DFT results

formula; symmetry; functional; remark; net magnetisation per formula unit [μ_B]
V4FeZnB4; P4/m; r2SCAN; -; 2.68
Li4C4As; P21/m; PBEsol; -; 0.00
ZrTi2CuN; P4/mmm; r2SCAN; -; 0.00
Y4CoCu3; Pm; r2SCAN; -; 0.00
Pa6NCl15; Im-3m; r²SCAN+rVV10; -; 4.00
Zn24Se6S17; I-4m2; r2SCAN; -; 0.00
NaBeSb; P4/nmm; HSE06; -; 0.00
zirconium vanadate (ZrV2O7); C2/c; r2SCAN; -; 0.00
cubic distrontium silicide; Fm-3m; HSE06; -; 0.00
VCu7; Fm-3m; r2SCAN; another spin order may be lower; 3.05
AgIn2AsSe2; R3m; r²SCAN+rVV10; -; 0.00
FeNiSe2; Pnnm; r²SCAN+SOC; "doubtful; another spin order may be lower"; 2.08
ThMnB4; Pbam; r2SCAN; -; 0.00
CaMn2As2; P-3m1; LDA; not the ground state; 8.07
Rb3B2V3O12; P31m; PBE+U; -; 0.00
MnAlSbS; R3m; TASK; not the ground state; 5.00
TiNb2S6; Cm; optB86b-vdW; the magnetic order is undecided; 1.57
SrLa3Y3HfO12; P1; r2SCAN; -; 0.00
Ag4MnO3S; P-1; r²SCAN+rVV10; the magnetic order is undecided; 0.17
EuPd2Si2; I4/mmm; RPBE; in its own antiferromagnetic order; 0.00
Mg4Ti7VO16; R-3m; r2SCAN; -; 0.00
NaBaCo2O4; I-4; r²SCAN+U; -; 1.00
Y2Ni3B6; Cmmm; PBE; -; 0.00
Nd4Cu5O11; C2/m; r2SCAN; 4f moments left out; 0.00